{"compound": "monoclinic YGa3Al4N8", "space_group": "Cm, #8", "method": "r²SCAN", "volume of the unit cell (32 atoms) [Å³]": 373.0}
{"compound": "orthorhombic Mg2SnO4", "space_group": "Cmmm, #65", "method": "r²SCAN", "unit cell volume [Å³]": 162.5, "number of formula units Z": 2}
{"compound": "monoclinic GaAl2AsSb2", "space_group": "Cm, #8", "method": "GGA-PBEsol", "unit cell volume (Z = 2) [Å³]": 322.1, "volume per atom [Å³]": 26.85}
{"compound": "tetragonal BaLaH2OF", "space_group": "P4/nmm, #129", "method": "r²SCAN+rVV10", "unit cell volume (Z = 2) [Å³]": 213.4}
{"compound": "1T-HfSe2", "space_group": "P-3m1, #164", "method": "r²SCAN+rVV10", "volume of the conventional unit cell [Å³]": 75.68, "number of atoms in the cell": 3, "volume per atom [Å³]": 25.23}
{"compound": "orthorhombic FeSc2SiGe", "space_group": "Imm2, #44", "method": "r²SCAN", "unit-cell volume [Å³]": 163.7, "number of formula units Z": 2}
{"compound": "orthorhombic BaAg2GaSn", "space_group": "Imm2, #44", "method": "r²SCAN", "unit cell volume [Å³]": 251.4, "number of atoms in the cell": 10}
{"compound": "AlB4As5", "space_group": "R3m", "method": "GGA-PBEsol", "unit cell volume (hexagonal axes) [Å³]": 457.2, "number of atoms in the cell": 30}
{"compound": "hexagonal V2CSb", "space_group": "P63/mmc, #194", "method": "HSE06", "unit cell volume (8 atoms) [Å³]": 106.4}
{"compound": "tetragonal Na2RaSiS4", "space_group": "I-42m, #121", "method": "GGA-PBEsol", "unit-cell volume (Z = 2) [Å³]": 396.0, "volume per atom [Å³]": 24.75}
{"compound": "orthorhombic Ce2Ni3Ga5", "space_group": "Ibam, #72", "method": "r²SCAN", "unit cell volume (Z = 4) [Å³]": 687.2, "volume per atom [Å³]": 17.18}
{"compound": "Ta2Ni3Ge", "space_group": "P63/mmc", "method": "r²SCAN", "volume of the unit cell (Z = 2) [Å³]": 158.4, "volume per atom [Å³]": 13.20}
{"compound": "CrFeSb", "space_group": "F-43m", "method": "r²SCAN", "cell volume [Å³]": 219.5, "number of formula units Z": 4}
{"compound": "YPd", "space_group": "Pm-3m", "method": "GGA-PBEsol", "unit cell volume [Å³]": 41.45, "number of formula units Z": 1}
{"compound": "orthorhombic LaTi2CoIr", "space_group": "Cmcm, #63", "method": "HSE06", "unit cell volume [Å³]": 371.9, "number of formula units Z": 4}
{"compound": "CdZn3Se4", "space_group": "Pmm2", "method": "GGA-PBE", "unit cell volume (8 atoms) [Å³]": 200.3}